Calculations on CeCu3Cr4O12 (Im-3) with r²SCAN+U yield an energy above hull of 1 meV/atom, a states at Fermi level of 0.12 per eV per atom, an unenhanced Sommerfeld coefficient of 5.6 mJ/(mol K²) and a density of 6.23 g/cm³. Calculations on LaFeSn3 (I4mm, no. 107) with r2SCAN yield an energy above hull of 124 meV/atom, a cohesive energy of 4.00 eV/atom, a states at Fermi level of 0.46 per eV per atom, an unenhanced Sommerfeld coefficient of 5.40 mJ/(mol K²), a density of 7.36 g/cm³ and a formation energy with spin-orbit coupling of -0.325 eV/atom. With r2SCAN, we obtain for Fe3Pd4Cu (P4/mmm, no. 123) an energy above hull of 22 meV/atom, a cohesive energy of 4.41 eV/atom, a states at Fermi level of 0.59 per eV per atom, an unenhanced Sommerfeld coefficient of 11.20 mJ/(mol K²) and a density of 10.03 g/cm³. With r2SCAN, we obtain for Ca2Pt3InAl4 (P-4m2) an energy above hull of 91 meV/atom, a cohesive energy of 4.69 eV/atom, a states at Fermi level of 0.45 per eV per atom, an unenhanced Sommerfeld coefficient of 10.6 mJ/(mol K²), a density of 7.54 g/cm³ and a formation energy with spin-orbit coupling of -0.882 eV/atom. With r²SCAN+rVV10, we obtain for Ca2MgZnBi4 (I-4m2, no. 119) an energy above hull of 35 meV/atom, a cohesive energy of 2.82 eV/atom, a states at Fermi level of 0.19 per eV per atom, an unenhanced Sommerfeld coefficient of 3.60 mJ/(mol K²), a density of 7.39 g/cm³ and a formation energy with spin-orbit coupling of -0.539 eV/atom. With r2SCAN, we obtain for Pt2TaGa (P63/mmc) an energy above hull of 89 meV/atom, a cohesive energy of 6.19 eV/atom, a states at Fermi level of 0.62 per eV per atom, an unenhanced Sommerfeld coefficient of 5.80 mJ/(mol K²), a density of 16.32 g/cm³ and a formation energy with spin-orbit coupling of -0.648 eV/atom. With r2SCAN, we obtain for BaCaIn2Sn2 (P-3m1, no. 164) an energy above hull of 66 meV/atom, a cohesive energy of 3.15 eV/atom, a states at Fermi level of 0.36 per eV per atom, an unenhanced Sommerfeld coefficient of 5.04 mJ/(mol K²), a density of 5.50 g/cm³ and a formation energy with spin-orbit coupling of -0.583 eV/atom. Calculations on La3PdGa10 (Pmmm, no. 47) with r2SCAN yield an energy above hull of 0.0 meV/atom, a cohesive energy of 3.87 eV/atom, a states at Fermi level of 0.32 per eV per atom, an unenhanced Sommerfeld coefficient of 10.5 mJ/(mol K²) and a density of 6.90 g/cm³. Calculations on Hf4ZnSnN2 (P-6m2) with r2SCAN yield an energy above hull of 98 meV/atom, a cohesive energy of 6.04 eV/atom, a states at Fermi level of 0.28 per eV per atom, an unenhanced Sommerfeld coefficient of 5.28 mJ/(mol K²), a density of 11.98 g/cm³ and a formation energy with spin-orbit coupling of -1.069 eV/atom. With r2SCAN, we obtain for CaAg2Sn2 (I4/mmm) an energy above hull of 40 meV/atom, a cohesive energy of 3.17 eV/atom, a states at Fermi level of 0.34 per eV per atom, an unenhanced Sommerfeld coefficient of 4.00 mJ/(mol K²), a density of 6.69 g/cm³ and a formation energy with spin-orbit coupling of -0.300 eV/atom. Calculations on Pd5Cu4Ag (P4/mmm, no. 123) with r2SCAN yield an energy above hull of 7 meV/atom, a cohesive energy of 4.00 eV/atom, a states at Fermi level of 0.54 per eV per atom, an unenhanced Sommerfeld coefficient of 12.7 mJ/(mol K²) and a density of 10.75 g/cm³. With r²SCAN+rVV10, we obtain for Th2OsBr2 (R-3m) an energy above hull of 0.0 meV/atom, a cohesive energy of 6.10 eV/atom, a states at Fermi level of 0.23 per eV per atom, an unenhanced Sommerfeld coefficient of 2.70 mJ/(mol K²), a density of 9.01 g/cm³ and a formation energy with spin-orbit coupling of -1.229 eV/atom. With r²SCAN+rVV10, we obtain for tantalum iridium telluride (TaIrTe4) (Cm, no. 8) an energy above hull of 9 meV/atom, a cohesive energy of 4.74 eV/atom, a states at Fermi level of 0.07 per eV per atom, an unenhanced Sommerfeld coefficient of 1.02 mJ/(mol K²), a density of 9.12 g/cm³ and a formation energy with spin-orbit coupling of -0.398 eV/atom. Calculations on Hf2MnRh (P4/mmm, no. 123) with r2SCAN yield an energy above hull of 4 meV/atom, a cohesive energy of 5.89 eV/atom, a states at Fermi level of 0.21 per eV per atom, an unenhanced Sommerfeld coefficient of 1.92 mJ/(mol K²), a density of 13.14 g/cm³ and a formation energy with spin-orbit coupling of -0.554 eV/atom. With r2SCAN, we obtain for Hf4AlGe (I422) an energy above hull of 0.0 meV/atom, a cohesive energy of 6.03 eV/atom, a states at Fermi level of 0.58 per eV per atom, an unenhanced Sommerfeld coefficient of 8.16 mJ/(mol K²), a density of 11.46 g/cm³ and a formation energy with spin-orbit coupling of -0.543 eV/atom. Calculations on La2MgSi2 (P4/mbm, no. 127) with r2SCAN yield an energy above hull of 0.0 meV/atom, a cohesive energy of 4.51 eV/atom, a states at Fermi level of 0.37 per eV per atom, an unenhanced Sommerfeld coefficient of 4.30 mJ/(mol K²) and a density of 4.66 g/cm³.